DFT results

We ran PBEsol with the coupling to phonons on KNa₃Ra₂ [P6₃/mmc] and found that its electronic specific heat coefficient γ is 15.25 mJ/(mol K²).
When CoPt₄CuAl₂ [P4/mmm] is calculated with r²SCAN, the V/N is 13.8 Å^3/atom.
We ran r²SCANh on YAlCl₆ [P312] and found that its calculated energy gap is 5.77 eV.
We ran r²SCAN on Li₂MgCl₄ [Cmmm] and found that its hole self-trapping energy is 0.95 eV and its depth of the hole polaron level is 2.65 eV.